Computed values

AuK₂BrCl₃ [Amm2, No. 38] was studied in r2SCAN meta-GGA, where its unit cell volume (14 atoms) equals 429.0 Å³ and its volume per atom equals 30.64 Å³.
Within r2SCAN meta-GGA, In₂SiS [R3̄m, No. 166] is found to have a unit cell volume (hexagonal axes) of 261.7 Å³, a number of formula units Z of 3 and a volume per atom of 21.81 Å³.
Within r²SCAN+D3(BJ)-ATM, In₃Au₄Sb [Pmm2, No. 25] is found to have a unit cell volume (Z = 1) of 170.0 Å³.
Al₄Cu₅Pt [P3m1, No. 156] was studied in HISS, where its unit cell volume (10 atoms) equals 137.8 Å³.